First-principles data

tetragonal Am<sub>3</sub>Ba<sub>4</sub>O<sub>10</sub> (I4/mmm); r2SCAN meta-GGA; calculated SOC-corrected band gap 0.00 eV
tetragonal AlGaPt<sub>2</sub>Ca (I-4m2); r2SCAN meta-GGA; intensity reflection coefficient at 450 nm 47 %; intensity reflection coefficient at 550 nm 72 %; intensity reflection coefficient at 633 nm 73 %; intensity reflection coefficient at 650 nm 73 %
rhombohedral Zn<sub>9</sub>Sc<sub>2</sub>Sr (R-3m); r2SCAN meta-GGA; electric field gradient V<sub>zz</sub> at Sr 2.14 ×10²¹ V/m²; (V<sub>xx</sub> − V<sub>yy</sub>)/V<sub>zz</sub> at the Sr site 0.00; magnitude of C<sub>Q</sub>(Sr) 15.8 MHz; highest zero-field quadrupole resonance frequency of the Sr nuclei 2.63 MHz; electric field gradient V<sub>zz</sub> at Sc 1.04 ×10²¹ V/m²; (V<sub>xx</sub> − V<sub>yy</sub>)/V<sub>zz</sub> at the Sc site 0.00
orthorhombic GaIrEr (Pnma), neutral point defect V<sub>Ga</sub>; r2SCAN meta-GGA (remark: 4f moments left out); M<sub>tot</sub>(with vacancy) − M<sub>tot</sub>(pristine) 0.00 μB
orthorhombic PdNb<sub>2</sub> (Fmmm); r2SCAN meta-GGA; length of lattice vector a 3.593 Å; unit-cell edge length b 4.298 Å; unit-cell edge length c 13.04 Å; mass density 9.638 g/cm³; average nearest-neighbor distance ⟨d<sub>NN</sub>⟩ 2.781 Å; minimum first-shell distance around Nb 2.781 Å
NaCaCrH6 (F-43m), neutral Ca vacancy, 36-atom cell; DFT-LDA; total magnetic moment per cell 10 μB; largest local magnetic moment (spin contribution) 2.318 μB
triclinic FeScLa<sub>2</sub>O<sub>6</sub> (P-1), neutral point defect V<sub>La</sub>, 30-site supercell; HISS (remark: not the ground state); largest local magnetic moment (spin contribution) 4.214 μB
orthorhombic KMoO<sub>6</sub>P (Fddd); r2SCAN meta-GGA; distance between the nearest phosphorus and oxygen atoms 1.52 Å; distance between the nearest molybdenum and oxygen atoms 1.70 Å; distance between the nearest potassium and oxygen atoms 2.78 Å